Calculated properties

PBE0 run on CdZn2S3 (P3m1), +1.2% biaxial strain in the (0001) plane finished: calculated band gap = 3.11 eV